[HSE] CaLaAu4 (No. 44): cell volume = 282.3 Å³, number of formula units Z = 2
[HSE06+D3] Rn (No. 194): cell volume (2 atoms) = 154.2 Å³
[GGA-PBEsol] Sc2TaNbO8 (P2): cell volume = 138.8 Å³, number of atoms in the cell = 12
[PBE+D3] Na2Ga2GeS6 (No. 43): cell volume = 2028 Å³, number of atoms in the cell = 88, volume per atom = 23.04 Å³